DFT results

rhombohedral CdPtF6 (R-3) by r²SCAN => phonon entropy at 50 K 28.0 J/(mol K), phonon entropy at 100 K 72.8 J/(mol K), phonon entropy at 200 K 152.0 J/(mol K), phonon entropy at 298 K 212.8 J/(mol K), phonon entropy at 600 K 338.4 J/(mol K), phonon entropy at 1000 K 436.8 J/(mol K)
hexagonal Li2ZnGe (P63/mmc) by r²SCAN => energy above hull (E_hull) 0.0 meV/atom, cohesion energy 2.51 eV/atom, N(EF) 0.08 per eV per atom, γ_band 0.72 mJ/(mol K²), crystal density 3.90 g/cm³; vs experiment: Li2ZnGe (low-temperature β, Li2ZnSi type, P-3m1): density 3.77 g/cm³ (X-ray density, X-ray diffraction)
RhSn3 (Cmce) by r²SCAN => energy above hull (E_hull) 37 meV/atom, cohesion energy 4.07 eV/atom, N(EF) 0.29 per eV per atom, γ_band 2.76 mJ/(mol K²), crystal density 8.71 g/cm³, ΔHf (incl. SOC) -0.263 eV/atom
tetragonal Sc2Co2NiCuIn2 (P-4m2), double counting: fixed, bands: r2scan, kelvin: 600 by r²SCAN+DMFT at 600 K with a fixed double counting => percentage of magnetic-ion-derived states at the poorer edge of the DMFT gap Eg, reported as 0 if Eg is zero or set by a wide band 0.00 %, electronic heat capacity coefficient by DMFT 24.8 mJ/(mol K²)
monoclinic GeHf3O8 (P2/m) by GGA-PBEsol => lowest zone-center optical phonon frequency (negative if imaginary) 86.74 cm⁻¹, Cp (300 K) 228.7 J/(mol K), absolute entropy at 298.15 K 238.7 J/(mol K)
IrZn2Ge (P63/mmc) by r²SCAN => energy above hull (E_hull) 0.0 meV/atom, cohesion energy 3.76 eV/atom, N(EF) 0.17 per eV per atom, γ_band 1.60 mJ/(mol K²), crystal density 10.66 g/cm³, ΔHf (incl. SOC) -0.264 eV/atom
orthorhombic NiSeO3 (Pnma) by r²SCAN+U => phonon entropy at 50 K 4.0 J/(mol K), phonon entropy at 100 K 20.5 J/(mol K), phonon entropy at 200 K 60.0 J/(mol K), phonon entropy at 298 K 94.5 J/(mol K), phonon entropy at 600 K 169.0 J/(mol K), phonon entropy at 1000 K 229.5 J/(mol K); vs experiment: NiSeO3 (phase not stated): standard entropy 24.7 cal/(mol K) (298 K)
amorphous Ga17Se55Te28 by r²SCAN+rVV10 (remark: a learned potential made the glass) => phonon entropy at 300 K 5.27 k_B per atom, zero point energy EZP 23.6 meV/atom
orthorhombic Sr2MgP2 (Cmc21) by r²SCAN+rVV10 => constant-volume heat capacity at 50 K 31.5 J/(mol K), constant-volume heat capacity at 100 K 72.5 J/(mol K), constant-volume heat capacity at 200 K 106.0 J/(mol K), constant-volume heat capacity at 298 K 115.5 J/(mol K), constant-volume heat capacity at 600 K 122.5 J/(mol K), constant-volume heat capacity at 1000 K 124.0 J/(mol K)
Ba3Fe2O6 (I4/mmm) by r²SCAN+U => constant-volume heat capacity at 50 K 48 J/(mol K), constant-volume heat capacity at 100 K 120 J/(mol K), constant-volume heat capacity at 200 K 201 J/(mol K), constant-volume heat capacity at 298 K 234 J/(mol K), constant-volume heat capacity at 600 K 263 J/(mol K), constant-volume heat capacity at 1000 K 271 J/(mol K)
Ti4Cu3Ga (R-3m) by r²SCAN => energy above hull (E_hull) 70 meV/atom, cohesion energy 4.35 eV/atom, N(EF) 0.80 per eV per atom, γ_band 15.04 mJ/(mol K²), crystal density 6.38 g/cm³
rhombohedral MoSiC2 (R3m) by PBEsol+DMFT => electronic specific-heat coefficient γ 3.792 mJ/(mol K²)
AuTa2S6 (C2/m) by r²SCAN+rVV10 => energy above hull (E_hull) 20 meV/atom, cohesion energy 5.17 eV/atom, N(EF) 0.24 per eV per atom, γ_band 5.04 mJ/(mol K²), crystal density 6.97 g/cm³, ΔHf (incl. SOC) -0.838 eV/atom
cubic YCd3 (Fm-3m) by r²SCAN => energy above hull (E_hull) 22 meV/atom, cohesion energy 2.14 eV/atom, N(EF) 0.31 per eV per atom, γ_band 2.92 mJ/(mol K²), crystal density 7.81 g/cm³
monoclinic CaTa2O6 (C2/m) by PET-OMAD-S (machine-learned potential) => lowest zone-center optical phonon frequency (negative if imaginary) 112.4 cm⁻¹, orientation-averaged linear thermal expansion coefficient αL(300 K) 7.302 10⁻⁶/K, Grüneisen γ(300 K) 0.929, Cp (300 K) 172.44 J/(mol K), absolute entropy at 298.15 K 186.66 J/(mol K)
trigonal YCrSeO6 (P-31c) by r²SCAN+U => phonon entropy at 50 K 6.3 J/(mol K), phonon entropy at 100 K 28.8 J/(mol K), phonon entropy at 200 K 85.5 J/(mol K), phonon entropy at 298 K 141.3 J/(mol K), phonon entropy at 600 K 270.9 J/(mol K), phonon entropy at 1000 K 378.9 J/(mol K)